According to DFT-HSE06, H_N in a-Si42.86N57.14 (remark: this method failed its lab check in oxides; a learned potential made the glass; the carrier often lies away from the defect) has a standard deviation over sites of the transition level above valence band (0/-1) of 0.35 eV.